Q: What does r2SCAN give for Ir3Fe2 in I4/mmm, #139?
A: The gain of a spin spiral over the lowest collinear order is 0.0 meV per magnetic atom, the twist of the spin spiral is 0 ° per nm, the angle from collinear of the spiral's nearest spins that turn is 0.00 ° and the share of a twist's cost that competing couplings take away is 25 %.